Simulation summary

Calculations on the NaO3Ta(11-20) surface [#161] (11.0-Å-thick slab) with PBE0@PBE yield a theoretical band gap of 5.5 eV. In experiments on bulk NaO3Ta (perovskite, Pnma), the band gap is 4.0 eV (powder, solid-state synthesis at 850 °C).
With PBE, we obtain for O4TaV [#65] a formation enthalpy of -2.6 eV/atom.
With r2SCAN+rVV10, we obtain for MgMnBr6 [R3] a total magnetic moment per atom of 0.4 μ_B/atom.
Calculations on delta′-NNb (+2.4% (0001) biaxial strain) with PET-MAD-S 1.6 (machine-learned potential) yield an E_strain of 23.60 meV atom⁻¹ and a direction-averaged in-plane stress σ_ip (positive for tension) of 14.21 GPa.
Calculations on LaNaO2 [#59] (ion: Na, by: vacancy, directions: 1) with a learned potential (on structures that it relaxed and DFT didn't) yield a Na vacancy migration barrier from a machine-learned potential of 0.83 eV.
Calculations on CoO4Te [#109] with r2SCAN+rVV10 yield a total magnetic moment per atom of 0.0 μ_B/atom.
With r2SCAN, we obtain for Li3O4Os [#13] a ρ_calc of 6.33 g cm⁻³, an energy above the convex hull of competing phases of -37 meV atom⁻¹ and a cohesive energy (E_coh) of 4.82 eV/atom.
With r2SCAN, we obtain for Li3Cu2In5O10 [P2/m] a mean atomic volume of 12 Å^3/atom.